- Be8Ir8Hf6Si7 (Fm-3m): r²SCAN magnetic moment 0.00 μB/formula unit